Sr2B2O5 (P2_1/c), temp. 300 K by r²SCAN => lattice contribution to the thermal conductivity 2.3 W m⁻¹ K⁻¹, phonon thermal conductivity of the isotopically pure crystal 2.3 W m⁻¹ K⁻¹, lattice thermal conductivity κL for 100 nm grains 1.7 W m⁻¹ K⁻¹, thermal diffusivity α (lattice only) 1.1 mm²/s, isochoric heat capacity Cv 2.02 MJ/(m³ K), anharmonic phonon linewidth as a percentage of phonon frequency (weighted by heat capacity) 3.0
CdMgSi2As4 (I-4), temp. 600 K by r²SCAN => lattice contribution to the thermal conductivity 4.6 W m⁻¹ K⁻¹, phonon thermal conductivity of the isotopically pure crystal 4.6 W m⁻¹ K⁻¹, lattice thermal conductivity κL for 100 nm grains 2.3 W m⁻¹ K⁻¹, thermal diffusivity α (lattice only) 2.7 mm²/s, isochoric heat capacity Cv 1.70 MJ/(m³ K), anharmonic phonon linewidth as a percentage of phonon frequency (weighted by heat capacity) 1.8
Sr2NF (R-3m), at 300 K by r²SCAN => lattice contribution to the thermal conductivity 2.5 W m⁻¹ K⁻¹, phonon thermal conductivity of the isotopically pure crystal 2.5 W m⁻¹ K⁻¹, lattice thermal conductivity κL for 100 nm grains 2.2 W m⁻¹ K⁻¹, thermal diffusivity α (lattice only) 1.2 mm²/s, isochoric heat capacity Cv 2.01 MJ/(m³ K), anharmonic phonon linewidth as a percentage of phonon frequency (weighted by heat capacity) 5.7
BaVO3Cl (Pnma), at 600 K by r²SCAN => lattice contribution to the thermal conductivity 1.4 W m⁻¹ K⁻¹, phonon thermal conductivity of the isotopically pure crystal 1.4 W m⁻¹ K⁻¹, lattice thermal conductivity κL for 100 nm grains 1.3 W m⁻¹ K⁻¹, thermal diffusivity α (lattice only) 0.63 mm²/s, isochoric heat capacity Cv 2.26 MJ/(m³ K), anharmonic phonon linewidth as a percentage of phonon frequency (weighted by heat capacity) 6.2
Ni2CaO4 (P2/c), temp. 300 K by r²SCAN+U => lattice contribution to the thermal conductivity 7.3 W m⁻¹ K⁻¹, phonon thermal conductivity of the isotopically pure crystal 7.3 W m⁻¹ K⁻¹, lattice thermal conductivity κL for 100 nm grains 5.1 W m⁻¹ K⁻¹, thermal diffusivity α (lattice only) 2.6 mm²/s, isochoric heat capacity Cv 2.81 MJ/(m³ K), anharmonic phonon linewidth as a percentage of phonon frequency (weighted by heat capacity) 2.0
SnMg3 (P6_3/mmc), temp. 300 K by r²SCAN (remark: metallic, and in good metals electrons carry most of the heat; the lattice part leaves out scattering by electrons, so may be too high) => lattice contribution to the thermal conductivity 1.8 W m⁻¹ K⁻¹, phonon thermal conductivity of the isotopically pure crystal 1.8 W m⁻¹ K⁻¹, lattice thermal conductivity κL for 100 nm grains 1.6 W m⁻¹ K⁻¹, thermal diffusivity α (lattice only) 1.0 mm²/s, isochoric heat capacity Cv 1.77 MJ/(m³ K), anharmonic phonon linewidth as a percentage of phonon frequency (weighted by heat capacity) 4.4
AlCuP2Se6 (R3), temp. 300 K by r²SCAN+rVV10 => lattice contribution to the thermal conductivity 2.0 W m⁻¹ K⁻¹, phonon thermal conductivity of the isotopically pure crystal 2.0 W m⁻¹ K⁻¹, lattice thermal conductivity κL for 100 nm grains 1.4 W m⁻¹ K⁻¹, thermal diffusivity α (lattice only) 1.2 mm²/s, isochoric heat capacity Cv 1.63 MJ/(m³ K), anharmonic phonon linewidth as a percentage of phonon frequency (weighted by heat capacity) 2.5
ScGd3O6 (Cmc2_1), temp. 600 K by r²SCAN => lattice contribution to the thermal conductivity parallel to a 2.0 W m⁻¹ K⁻¹, lattice contribution to the b-axis thermal conductivity 1.9 W m⁻¹ K⁻¹, c-axis lattice thermal conductivity 2.7 W m⁻¹ K⁻¹
ZrBaSi3O9 (P-6c2), temp. 600 K by r²SCAN => lattice contribution to the thermal conductivity 1.7 W m⁻¹ K⁻¹, phonon thermal conductivity of the isotopically pure crystal 1.7 W m⁻¹ K⁻¹, lattice thermal conductivity κL for 100 nm grains 1.5 W m⁻¹ K⁻¹, thermal diffusivity α (lattice only) 0.66 mm²/s, isochoric heat capacity Cv 2.52 MJ/(m³ K), anharmonic phonon linewidth as a percentage of phonon frequency (weighted by heat capacity) 4.1
Bi4Pd4Zr3 (I-42m), temp. 600 K by r²SCAN => lattice contribution to the thermal conductivity 3.0 W m⁻¹ K⁻¹, phonon thermal conductivity of the isotopically pure crystal 3.0 W m⁻¹ K⁻¹, lattice thermal conductivity κL for 100 nm grains 1.7 W m⁻¹ K⁻¹, thermal diffusivity α (lattice only) 1.8 mm²/s, isochoric heat capacity Cv 1.69 MJ/(m³ K), anharmonic phonon linewidth as a percentage of phonon frequency (weighted by heat capacity) 1.6
Ga2Cu2Se3S (C2), temp. 300 K by r²SCAN => lattice contribution to the thermal conductivity parallel to a 7.3 W m⁻¹ K⁻¹, lattice contribution to the b-axis thermal conductivity 6.9 W m⁻¹ K⁻¹, c-axis lattice thermal conductivity 6.7 W m⁻¹ K⁻¹
CrF3 (R-3c), temp. 300 K by r²SCAN+U => lattice contribution to the thermal conductivity 19 W m⁻¹ K⁻¹, phonon thermal conductivity of the isotopically pure crystal 19 W m⁻¹ K⁻¹, lattice thermal conductivity κL for 100 nm grains 13 W m⁻¹ K⁻¹, thermal diffusivity α (lattice only) 6.8 mm²/s, isochoric heat capacity Cv 2.83 MJ/(m³ K), anharmonic phonon linewidth as a percentage of phonon frequency (weighted by heat capacity) 1.1
ordered Cd0.5Zn0.5S (I-42d), temp. 300 K by r²SCAN => lattice contribution to the thermal conductivity 10 W m⁻¹ K⁻¹, phonon thermal conductivity of the isotopically pure crystal 11 W m⁻¹ K⁻¹, lattice thermal conductivity κL for 100 nm grains 4.3 W m⁻¹ K⁻¹, thermal diffusivity α (lattice only) 6.2 mm²/s, isochoric heat capacity Cv 1.70 MJ/(m³ K), anharmonic phonon linewidth as a percentage of phonon frequency (weighted by heat capacity) 1.1
ZnTeO4 (C2/c), at 600 K by r²SCAN => lattice contribution to the thermal conductivity 2.9 W m⁻¹ K⁻¹, phonon thermal conductivity of the isotopically pure crystal 2.9 W m⁻¹ K⁻¹, lattice thermal conductivity κL for 100 nm grains 2.4 W m⁻¹ K⁻¹, thermal diffusivity α (lattice only) 1.0 mm²/s, isochoric heat capacity Cv 2.86 MJ/(m³ K), anharmonic phonon linewidth as a percentage of phonon frequency (weighted by heat capacity) 5.2
huntite-type YGa3(BO3)4 (R32), at 600 K by r²SCAN => lattice contribution to the thermal conductivity 2.9 W m⁻¹ K⁻¹, phonon thermal conductivity of the isotopically pure crystal 2.9 W m⁻¹ K⁻¹, lattice thermal conductivity κL for 100 nm grains 2.7 W m⁻¹ K⁻¹, thermal diffusivity α (lattice only) 0.79 mm²/s, isochoric heat capacity Cv 3.64 MJ/(m³ K), anharmonic phonon linewidth as a percentage of phonon frequency (weighted by heat capacity) 4.1
ordered W0.25Mo0.75Se2 (P-6m2), temp. 600 K by r²SCAN+rVV10 => lattice contribution to the thermal conductivity parallel to a 25 W m⁻¹ K⁻¹, lattice contribution to the b-axis thermal conductivity 25 W m⁻¹ K⁻¹, c-axis lattice thermal conductivity 0.77 W m⁻¹ K⁻¹
SiNF (Pmn2_1), temp. 600 K by r²SCAN+rVV10 => lattice contribution to the thermal conductivity 15 W m⁻¹ K⁻¹, phonon thermal conductivity of the isotopically pure crystal 16 W m⁻¹ K⁻¹, lattice thermal conductivity κL for 100 nm grains 13 W m⁻¹ K⁻¹, thermal diffusivity α (lattice only) 4.9 mm²/s, isochoric heat capacity Cv 3.12 MJ/(m³ K), anharmonic phonon linewidth as a percentage of phonon frequency (weighted by heat capacity) 1.9
SnLa2S5 (Pbam), temp. 300 K by r²SCAN => lattice contribution to the thermal conductivity 2.2 W m⁻¹ K⁻¹, phonon thermal conductivity of the isotopically pure crystal 2.2 W m⁻¹ K⁻¹, lattice thermal conductivity κL for 100 nm grains 1.8 W m⁻¹ K⁻¹, thermal diffusivity α (lattice only) 1.3 mm²/s, isochoric heat capacity Cv 1.69 MJ/(m³ K), anharmonic phonon linewidth as a percentage of phonon frequency (weighted by heat capacity) 2.4
PtLa2BaO5 (P4/mbm), temp. 300 K by r²SCAN => lattice contribution to the thermal conductivity parallel to a 2.5 W m⁻¹ K⁻¹, lattice contribution to the b-axis thermal conductivity 2.5 W m⁻¹ K⁻¹, c-axis lattice thermal conductivity 2.8 W m⁻¹ K⁻¹
Nb2MnBa3O9 (P-3m1), temp. 600 K by r²SCAN+U => lattice contribution to the thermal conductivity parallel to a 2.3 W m⁻¹ K⁻¹, lattice contribution to the b-axis thermal conductivity 2.3 W m⁻¹ K⁻¹, c-axis lattice thermal conductivity 1.9 W m⁻¹ K⁻¹
Tb2OSeF2 (P6_3/m), temp. 300 K by r²SCAN => lattice contribution to the thermal conductivity 3.5 W m⁻¹ K⁻¹, phonon thermal conductivity of the isotopically pure crystal 3.5 W m⁻¹ K⁻¹, lattice thermal conductivity κL for 100 nm grains 2.5 W m⁻¹ K⁻¹, thermal diffusivity α (lattice only) 1.5 mm²/s, isochoric heat capacity Cv 2.26 MJ/(m³ K), anharmonic phonon linewidth as a percentage of phonon frequency (weighted by heat capacity) 1.9
scheelite-type CrSrO4, temp. 600 K by r²SCAN => lattice contribution to the thermal conductivity parallel to a 1.7 W m⁻¹ K⁻¹, lattice contribution to the b-axis thermal conductivity 1.7 W m⁻¹ K⁻¹, c-axis lattice thermal conductivity 1.3 W m⁻¹ K⁻¹
IrCa3O6 (R-3), temp. 600 K by r²SCAN => lattice contribution to the thermal conductivity parallel to a 3.9 W m⁻¹ K⁻¹, lattice contribution to the b-axis thermal conductivity 3.9 W m⁻¹ K⁻¹, c-axis lattice thermal conductivity 3.5 W m⁻¹ K⁻¹
MnGdCsSe3 (Cmcm), temp. 600 K by r²SCAN+rVV10 => lattice contribution to the thermal conductivity 0.72 W m⁻¹ K⁻¹, phonon thermal conductivity of the isotopically pure crystal 0.73 W m⁻¹ K⁻¹, lattice thermal conductivity κL for 100 nm grains 0.63 W m⁻¹ K⁻¹, thermal diffusivity α (lattice only) 0.54 mm²/s, isochoric heat capacity Cv 1.34 MJ/(m³ K), anharmonic phonon linewidth as a percentage of phonon frequency (weighted by heat capacity) 4.3
CrAsTe (Pca21), at 600 K by r²SCAN => lattice contribution to the thermal conductivity 6.7 W m⁻¹ K⁻¹, phonon thermal conductivity of the isotopically pure crystal 6.8 W m⁻¹ K⁻¹, lattice thermal conductivity κL for 100 nm grains 4.2 W m⁻¹ K⁻¹, thermal diffusivity α (lattice only) 3.6 mm²/s, isochoric heat capacity Cv 1.87 MJ/(m³ K), anharmonic phonon linewidth as a percentage of phonon frequency (weighted by heat capacity) 1.2
RuPtCoO6 (P-31c), temp. 600 K by r²SCAN+U (remark: metallic, and in good metals electrons carry most of the heat; the lattice part leaves out scattering by electrons, so may be too high) => lattice contribution to the thermal conductivity 4.2 W m⁻¹ K⁻¹, phonon thermal conductivity of the isotopically pure crystal 4.2 W m⁻¹ K⁻¹, lattice thermal conductivity κL for 100 nm grains 3.4 W m⁻¹ K⁻¹, thermal diffusivity α (lattice only) 1.2 mm²/s, isochoric heat capacity Cv 3.59 MJ/(m³ K), anharmonic phonon linewidth as a percentage of phonon frequency (weighted by heat capacity) 2.3
Sr6TaO8 (Fm-3m), at 300 K by r²SCAN (remark: metallic, and in good metals electrons carry most of the heat; the lattice part leaves out scattering by electrons, so may be too high) => lattice contribution to the thermal conductivity 2.4 W m⁻¹ K⁻¹, phonon thermal conductivity of the isotopically pure crystal 2.4 W m⁻¹ K⁻¹, lattice thermal conductivity κL for 100 nm grains 1.7 W m⁻¹ K⁻¹, thermal diffusivity α (lattice only) 1.2 mm²/s, isochoric heat capacity Cv 2.05 MJ/(m³ K), anharmonic phonon linewidth as a percentage of phonon frequency (weighted by heat capacity) 4.7
BaP2 (P2_1/c), temp. 300 K by r²SCAN+rVV10 => lattice contribution to the thermal conductivity parallel to a 0.83 W m⁻¹ K⁻¹, lattice contribution to the b-axis thermal conductivity 0.78 W m⁻¹ K⁻¹, c-axis lattice thermal conductivity 0.80 W m⁻¹ K⁻¹
OsPr2LiO6 (P2_1/c), temp. 600 K by r²SCAN => lattice contribution to the thermal conductivity parallel to a 2.0 W m⁻¹ K⁻¹, lattice contribution to the b-axis thermal conductivity 1.6 W m⁻¹ K⁻¹, c-axis lattice thermal conductivity 2.2 W m⁻¹ K⁻¹
KAuS (Cmcm), at 300 K by r²SCAN+rVV10 => lattice contribution to the thermal conductivity 1.5 W m⁻¹ K⁻¹, phonon thermal conductivity of the isotopically pure crystal 1.5 W m⁻¹ K⁻¹, lattice thermal conductivity κL for 100 nm grains 1.2 W m⁻¹ K⁻¹, thermal diffusivity α (lattice only) 0.98 mm²/s, isochoric heat capacity Cv 1.49 MJ/(m³ K), anharmonic phonon linewidth as a percentage of phonon frequency (weighted by heat capacity) 4.2
Na14Mn2O9 (P-3), at 300 K by r²SCAN+U => lattice contribution to the thermal conductivity parallel to a 4.2 W m⁻¹ K⁻¹, lattice contribution to the b-axis thermal conductivity 4.2 W m⁻¹ K⁻¹, c-axis lattice thermal conductivity 4.0 W m⁻¹ K⁻¹
ordered Zr0.5Ti0.5O2 (P2/c), temp. 600 K by r²SCAN => lattice contribution to the thermal conductivity parallel to a 3.9 W m⁻¹ K⁻¹, lattice contribution to the b-axis thermal conductivity 2.8 W m⁻¹ K⁻¹, c-axis lattice thermal conductivity 4.2 W m⁻¹ K⁻¹